Within DFT-r2SCAN, the (001) surface of YRh4B4 [P42/nmc] (ending in Y over Rh2B2 and, on the other side, ending in Rh2B2 over Rh2B2) is found to have an average surface energy of the two slab faces of 1.75 J m⁻² and an average isotropic surface stress (positive = tensile) of 1.2 N/m.

tetragonal CuNiTeO6 [P42nm] was studied in r2SCAN+U, where its dE_g/dP equals 3.3 meV/GPa, its computed dE_g/d ln V equals -0.61 eV, its logarithmic derivative of the magnetic moment with respect to volume equals 0.86 and its bulk modulus (K) equals 186 GPa.

orthorhombic CeU2O6 [Immm] was studied in DFT-HSE06, where its highest U on-site moment magnitude within atom-centered spheres equals 1.67 μ_B and its highest Ce on-site moment magnitude within atom-centered spheres equals 0.13 μ_B.

pseudowollastonite-type strontium germanate (at 300 K) was studied in DFT-r2SCAN, where its third- to second-order force ratio F3/F2 in percent at classical thermal displacements equals 16, its four-phonon scattering as a percentage of all scattering of heat-carrying phonons equals 8 and its percentage contribution of tunneling to thermal conductivity equals 18.